tetragonal AlRe₂Ge (space group P4mm, No. 99) was studied in r²SCAN, where its volume equals 14.2 Å³ per atom.
orthorhombic ZnRu₆Ti₅ (space group Immm, No. 71) was studied in r²SCAN, where its elastic constant (C44) equals 87.7 GPa, its elastic constant (C55) equals 127 GPa and its elastic constant (C66) equals 92.4 GPa.